Crystal, Space group, Theory, Result
Ru₂HfSe₆, P3m1, r²SCAN+rVV10, unit cell volume (27 atoms) 588.6 Å³; volume per atom 21.80 Å³
Mo₄Ni₃LiO₁₆, P2, r2SCAN, unit cell volume (24 atoms) 250.6 Å³; volume per atom 10.44 Å³
AlRu₂Nb, P4/mmm, PBE, unit cell volume (Z = 1) 59.13 Å³
γ-titanium aluminide, P4/mmm, EAM (force field), unit cell volume 33.46 Å³; number of formula units Z 1